Calculated properties

[r2SCAN with HSE06 band edges] magnesium tin oxide (MgSn2O3) (Pnma, #62), Al_Mg, in the growth that favours it most (remark: further charges may be stable): formation energy ΔE_f with the Fermi level at the center of the bandgap = 0.87 eV
[r2SCAN+rVV10 with HSE06 band edges] ordered CdSe0.5S0.5 (P-4m2, #115), Fe_Cd, in the growth that favours it most: formation energy ΔE_f with the Fermi level at the center of the bandgap = 0.34 eV
[r2SCAN with HSE06 band edges] ordered AlSb0.125As0.875 (F-43m, #216), As_i, in the growth that favours it most: formation energy ΔE_f with the Fermi level at the center of the bandgap = 3.94 eV
[r2SCAN with HSE06 band edges] beta-CaB4O7, Ca_i, in the growth that favours it most (remark: further charges may be stable): formation energy ΔE_f with the Fermi level at the center of the bandgap = 8.01 eV
[r2SCAN with HSE06 band edges] ordered Hg0.5Zn0.5S (Cm, #8), Al_Zn, site 2a at 0.49 0 0.48, in the growth that favours it most: formation energy ΔE_f with the Fermi level at the center of the bandgap = -0.29 eV
[r2SCAN with HSE06 band edges] cadmium beryllium sulfide (CdBeS2) (Pna2_1, #33), Al_Be, in the growth that favours it most (remark: further charges may be stable): formation energy ΔE_f with the Fermi level at the center of the bandgap = -0.29 eV
[r2SCAN with HSE06 band edges] double perovskite Sr2YTaO6, V_Sr, in the growth that favours it most: formation energy ΔE_f with the Fermi level at the center of the bandgap = 0.60 eV
[r2SCAN with HSE06 band edges] CsNa8B21O36 (I-4), interstitial H, in the growth that favours it most: formation energy ΔE_f with the Fermi level at the center of the bandgap = 1.22 eV